We ran HSE06 with spin-orbit coupling where it matters, at 300 K on InAsSe (Pnma) and found that its n-type DOS effective mass m_d* at the HSE06 level is 0.40 m_e. We ran HSE06 with spin-orbit coupling where it matters, at 300 K on InSiPS (P1) and found that its n-type DOS effective mass m_d* at the HSE06 level is 0.84 m_e. We ran hybrid DFT (HSE06) on delafossite CuGaO₂ and found that its n-type DOS effective mass m_d* at the HSE06 level is 0.47 m_e, its electron complexity factor (HSE06) is 1, its smallest principal electron effective mass (HSE06) is 0.39 m_e, its maximum eigenvalue of the electron effective mass tensor at the HSE06 level is 0.54 m_e, its assured electron Fermi-surface complexity factor N_v*K* at the HSE06 level is 1 and its assured m*_DOS,e (HSE06) is 0.47 m_e.